DFT results

Formula; Symmetry; Method; CB-edge spin splitting Δc from r2SCAN [meV]; r²SCAN spin-splitting energy ΔE at the VBM [meV]; Linear spin-splitting coefficient at the conduction band minimum (r2SCAN) [eV Å]; r2SCAN VBM valley splitting [meV]
PdKCsI6; #216; r²SCAN with spin-orbit coupling; 0.000; 0.000; 0.01; 0.000